With rev-vdW-DF2, we obtain for TlBi(CO3)2 in P21, #4 a volume of 14 Å³ per atom.
With r2SCAN meta-GGA, we obtain for SrZn(CO3)2 in R-3 a formation energy of -2.0 eV per atom.
With r²SCAN+U, we obtain for SrNi2(PO4)2 in P-1 (at 300 K) a median free path (heat carriers) of 24 nm, a median speed (heat carriers) of 3.1 km/s and a median lifetime (heat carriers) of 6.4 ps.
With r²SCAN+U+rVV10, we obtain for Mn3VCl8 in R-3m, #166 a mean electron effective mass of 3.20 electron masses.
With HSE06 + SOC, we obtain for electrons in HfSnO4 in Cmmm, #65 a Seebeck coefficient at 900 K (doping 1e+18 per cm³) of -506 μV/K, a Seebeck coefficient at 900 K (doping 1e+19 per cm³) of -311 μV/K and a Seebeck coefficient at 900 K (doping 1e+20 per cm³) of -135 μV/K.
Calculations on C7H7NO5S in P-1, #2 with r²SCAN+rVV10 yield a field gradient Vzz (N) of -2.46 ×10²¹ V/m², a field gradient's asymmetry (N) of 0.04, a quadrupole coupling size (N) of 1.21 MHz, a highest NQR line (N) of 0.922 MHz, a field gradient Vzz (S) of 8.92 ×10²¹ V/m² and a field gradient's asymmetry (S) of 0.22.
Calculations on TiWCu2Rh2 in Imm2 with TM (remark: doubtful: it includes the strain energy of another functional's geometry) yield a formation energy of 0.0 eV per atom.
With PBEsol+DMFT, we obtain for L12 TiPd3 a largest lasting moment of a d shell in the paramagnet of 0.190 μB, a largest instantaneous moment of a d shell of 1.601 μB and a mass enhancement of the quasiparticles of 1.220.
Calculations on the (20-1) facet of X2-yttrium orthosilicate in C2/c, #15 with r²SCAN+rVV10 yield a surface energy of 1.2 J/m².
Calculations on a barium monovacancy in Ba4TiN4 in P-1, #2 (atomic position 2i: 0.25, 0.73, 0.46) with HSE06 hybrid DFT yield a transition level above valence band (+1/-2) of 0.16 eV and a transition level below conduction band (+1/-2) of 1.51 eV.
With DFT (PBEsol), we obtain for BaOsGa3 in Pm-3m a calculated band gap of 0.0 eV.
Calculations on Mn4AlBi4 in I4/m, #87 with r2SCAN meta-GGA (remark: with spin-orbit coupling) yield an energy above competing phases of 105 meV/atom.
Calculations on CsRb3KBaMg8Ga8(NO)F48·2H2O in P1 with r2SCAN meta-GGA yield a formation energy of -3.1 eV per atom.
With r2SCAN meta-GGA, we obtain for Rh2SnBi in P-6m2, #187 a mean Bader basin volume (Rh) of 19.1 Å³, a mean Bader basin volume (Sn) of 19.4 Å³ and a mean Bader basin volume (Bi) of 22.3 Å³.
With r²SCAN shifted to the HSE06 gap, we obtain for Ca2AlOsO6 in P21/c, #14 a calculated onset above band gap of 0.51 eV, an onset of direct absorption at 10 per μm of 2.82 eV, a direct absorption at 589 nm of 0.00 per μm and an efficiency of an ideal solar cell 0.5 μm thick by direct absorption of 8.2 %.
With r2SCAN meta-GGA, we obtain for Zr3NiIr2Zn2Ga in Amm2 a mean Bader charge (Zr) of 1.67 e, a mean Bader charge (Ni) of -0.86 e, a mean Bader charge (Ir) of -1.92 e, a mean Bader charge (Zn) of -0.12 e and a mean Bader charge (Ga) of -0.07 e.